DFT results

Cs2GeF2Cl4 (I4/mmm) / r2SCAN+D3(BJ) / conventional cell volume: 493.5 Å³ / number of formula units Z: 2 / volume per atom: 27.42 Å³
Cd$_{2}$Hg$_{2}$ZnS$_{5}$ (R3m) / HISS+SOC / unit cell volume (hexagonal axes, 30 atoms): 719.0 Å³ / volume per atom: 23.97 Å³